Simulation summary

1. brownmillerite Sr2In2O5 (Ima2): derived from G0W0@HSE06 band gap increase from HSE06 to G0W0 0.92 eV